We ran r2SCAN on lithium gallosilicate bromide sodalite (Li4Ga3Si3O12Br) and found that its electronic permittivity is 2.57, its ionic permittivity is 2.80, its refractive index is 1.60, its birefringence is 0.000, its reflectance below the gap is 0.054 and its electronic polarisability is 25.6 Å³ per formula unit.
When tetragonal barium yttrium tungsten oxide (Ba2YWO6) [#84] is calculated with r2SCAN+U and HSE06, the electronic permittivity is 4.92, the ionic permittivity is 24.2, the refractive index is 2.22, the birefringence is 0.125, the reflectance below the gap is 0.143 and the electronic polarisability is 20.2 Å³ per formula unit.
In experiments on SrBi2Ta2O9 (Cmc21), the electronic permittivity is 5.3. When SrBi2Ta2O9 [I4/mmm] is calculated with r2SCANh, the electronic permittivity is 5.15, the lowest optical vibration at Γ is -62 cm⁻¹ and the highest vibration at Γ, with the longitudinal shift is 798 cm⁻¹.
We ran HSE06 on trigonal BaV2SiO8 [#147] and found that its electronic permittivity is 3.44, its refractive index is 1.86, its birefringence is 0.044, its reflectance below the gap is 0.090 and its electronic polarisability is 17.8 Å³ per formula unit.